| crystal | space group | case | theory | result |
|---|---|---|---|---|
| K2NaInP2 | Ibam | - | r2SCAN + SOC | hole-band spin splitting 0.00 meV; valence-band spin-splitting strength αv 0.00 eV Å; spin-orbit-induced spin splitting in the conduction band 0.00 meV; spin-splitting strength α in the conduction band 0.00 eV Å |
| LaHfSbO6 | P312 | 600 K | r2SCAN | frequency ω at which the normalized cumulative κL reaches 50% 58 cm⁻¹; frequency ω at which the normalized cumulative κL reaches 90% 184 cm⁻¹ |
| SrVTeO6 | P312 | - | r2SCAN | largest on-site spin moment (sphere-integrated) 0.78 Bohr magnetons |
| CdGaON | Pca21 | silicon substitutional on gallium (Si_Ga) | DD-RSH-CAM | ε(+/0) − Ev 2.06 eV; Ec − ε(+/0) 0.02 eV |
| Fe6Ga2Al | C2/m | (010) face | r2SCAN | workfunction 4.70 eV |
| TiCo3Al2 | Cmmm | - | r2SCAN | plasma energy 3.68 eV; root-mean-square Fermi velocity 4.78 ×10⁵ m/s; ρλ 17.8 ×10⁻¹⁶ Ω m²; lowest Drude plasma frequency 1.23 eV; maximum plasma frequency 4.44 eV; electrical resistivity times electron mean free path (ρ·λ) for transport along the best axis 12.3 ×10⁻¹⁶ Ω m² |
| Ca2Rh3Cu | R-3m | - | r2SCAN | bulk modulus B 117 GPa |
| InGeTe3 | R-3 | - | r2SCAN+rVV10 | G-modulus 15.1 GPa; E 38.2 GPa; Poisson's ratio 0.26; D_calc 5.95 g/cc; B 22.8 GPa; universal elastic anisotropy index 2.3 |